Computed values

We ran GGA-PBEsol on Cu₃Li in No. 221 and found that its volume of the unit cell (Z = 1) is 45.74 Å³ and its volume per atom is 11.43 Å³. When GaTi₂C in No. 160 is calculated with r2SCAN meta-GGA, the volume of the unit cell (hexagonal axes, 12 atoms) is 163.7 Å³. We ran GGA-PBE on ZnTlY₃As₄ in No. 215 and found that its volume of the unit cell (Z = 1) is 293.9 Å³. We ran PET-OMat-S (machine-learned potential) on CrHf₂N in No. 164 and found that its volume of the unit cell (Z = 2) is 123.6 Å³ and its volume per atom is 15.45 Å³. When Bi₂PbSe₄ in No. 166 is calculated with rev-vdW-DF2, the volume of the unit cell (hexagonal axes, Z = 3) is 610.3 Å³. When HfAlScMgO₆ in No. 146 is calculated with HSE06 hybrid DFT, the volume of the unit cell (hexagonal axes) is 321.0 Å³, the number of formula units Z is 3 and the volume per atom is 10.70 Å³. When TaYN in No. 166 is calculated with r2SCAN meta-GGA, the volume of the unit cell (hexagonal axes, 18 atoms) is 294.5 Å³. When Al₂PtNiCo₃Ti₃ in No. 8 is calculated with r2SCAN meta-GGA, the volume of the unit cell (Z = 2) is 266.2 Å³ and the volume per atom is 13.31 Å³. We ran r²SCAN+D3(BJ) on ZrSc₂S in No. 12 and found that its volume of the unit cell is 168.4 Å³ and its number of formula units Z is 2. When Sr3CaPb2Sn2O12 in P1 is calculated with GGA-PBEsol, the volume of the unit cell (20 atoms) is 274.6 Å³. We ran r2SCAN meta-GGA on AlMn₄Ti₄ in No. 51 and found that its volume of the unit cell is 510.5 Å³, its number of formula units Z is 4 and its volume per atom is 14.18 Å³. We ran r2SCAN meta-GGA on Cd₂NaCsP₂ in No. 164 and found that its volume of the unit cell (6 atoms) is 161.8 Å³. When PtSiSb in Pbca is calculated with r²SCAN+rVV10, the volume of the unit cell is 463.7 Å³ and the number of formula units Z is 8. We ran r2SCAN meta-GGA on Ni3PtSb8 in P2/m and found that its volume of the unit cell (12 atoms) is 262.2 Å³. We ran r2SCAN meta-GGA on Sn₂Ni₂Cu₃Ag in No. 12 and found that its volume of the unit cell (16 atoms) is 228.1 Å³. We ran r2SCAN meta-GGA on MoHfCP in No. 156 and found that its volume of the unit cell (Z = 1) is 54.97 Å³.